Task: estimate the r²SCAN result for a dilute Cu impurity in WTaZr2C4 [P63/mmc].
Answer: solution energy of Cu relative to its pure element 2.47 eV, Cu dissolution enthalpy under solute-saturated conditions 2.47 eV, change in crystal volume on incorporating a single copper impurity 9.7 Å³ and heat of solution at saturation minus that from the element 0.00 eV